Ba<sub>2</sub>CuPdO<sub>4</sub> (P2<sub>1</sub>/m) was studied in r2SCAN meta-GGA, where its cell volume V equals 270.6 Å³ and its number of formula units Z equals 2. CrGe (P6/mmm) was studied in DFT (PBEsol), where its cell volume V equals 87.84 Å³, its number of atoms in the cell equals 6 and its volume per atom equals 14.64 Å³. cubic CaZrO3 (Pm-3m) was studied in OFR2, where its cell volume V (Z = 1) equals 68.93 Å³. Cu<sub>2</sub>In<sub>4</sub>AsPSe<sub>4</sub> (C222) was studied in PET-OMAD-S (machine-learned potential), where its cell volume V (Z = 2) equals 599.2 Å³ and its volume per atom equals 24.97 Å³. Zn<sub>10</sub>S<sub>6</sub>Te<sub>3</sub>Se (P1) was studied in DFT (PBEsol), where its cell volume V equals 437.0 Å³ and its number of formula units Z equals 1. CaYAgTe<sub>3</sub> (Cmcm) was studied in PET-OMAD-S+D3(BJ) (machine-learned potential), where its cell volume V (24 atoms) equals 638.3 Å³. Within r2SCAN meta-GGA, MnCo<sub>5</sub>Ga<sub>2</sub> (I4/mmm) is found to have a cell volume V (Z = 2) of 185.9 Å³ and a volume per atom of 11.62 Å³. Within r²SCAN+rVV10, Cu(OH)Br (Pbca) is found to have a cell volume V of 446.7 Å³, a number of atoms in the cell of 32 and a volume per atom of 13.96 Å³. RbBC<sub>8</sub> (Pm) was studied in r²SCAN+rVV10, where its cell volume V (40 atoms) equals 554.0 Å³ and its volume per atom equals 13.85 Å³. Within r2SCAN meta-GGA, GaAlNSb (Pmc2<sub>1</sub>) is found to have a cell volume V (8 atoms) of 146.7 Å³. Nb<sub>14</sub>Pd<sub>7</sub>Mo<sub>8</sub>Se<sub>8</sub>S<sub>32</sub> (R3m) was studied in r2SCAN meta-GGA, where its cell volume V (hexagonal axes, 207 atoms) equals 3873 Å³. Within DFT (PBEsol), Rb<sub>4</sub>NaAgLi<sub>2</sub>Te<sub>4</sub> (I-42m) is found to have a cell volume V of 786.1 Å³ and a number of atoms in the cell of 24. Within r2SCAN meta-GGA, RbSnScF<sub>6</sub> (P1) (remark: doubtful) is found to have a cell volume V of 153.6 Å³ and a number of formula units Z of 1. Within optB88-vdW, Li2ScRhO4 (P2/m) is found to have a cell volume V of 78.65 Å³ and a number of formula units Z of 1. TiRh<sub>5</sub> (Cmmm) was studied in MACE-MPA-0 (machine-learned potential), where its cell volume V equals 170.9 Å³ and its number of formula units Z equals 2. Fe<sub>9</sub>Ni<sub>3</sub>O<sub>16</sub> (Pmm2) was studied in PBE+U, where its cell volume V equals 311.9 Å³ and its number of atoms in the cell equals 28. CuMo<sub>5</sub> (Cmmm) was studied in EAM (force field), where its cell volume V equals 183.8 Å³, its number of atoms in the cell equals 12 and its volume per atom equals 15.32 Å³. Within r2SCAN meta-GGA, CuPdAsS<sub>2</sub> (Cmc2<sub>1</sub>) is found to have a cell volume V (20 atoms) of 352.6 Å³. Co (Fm-3m) was studied in RPBE, where its cell volume V equals 45.02 Å³, its number of atoms in the cell equals 4 and its volume per atom equals 11.25 Å³. Within MACE-MPA-0 (machine-learned potential), Cs2TaOBr5 (I4mm) is found to have a cell volume V (Z = 2) of 679.6 Å³ and a volume per atom of 37.75 Å³. Within DFT (PBEsol), Mg3ZnO4 (R-3m) is found to have a cell volume V (hexagonal axes) of 226.5 Å³ and a number of atoms in the cell of 24. Within r2SCAN meta-GGA, FeAl<sub>2</sub>O<sub>4</sub> (Fd-3m) is found to have a cell volume V (Z = 8) of 537.6 Å³ and a volume per atom of 9.600 Å³. ZrMoN<sub>2</sub> (P-6m2) was studied in PET-OMAD-S (machine-learned potential), where its cell volume V (Z = 1) equals 43.32 Å³. LaCr<sub>2</sub>B<sub>6</sub> (Immm) was studied in r2SCAN meta-GGA, where its cell volume V equals 174.6 Å³ and its number of formula units Z equals 2.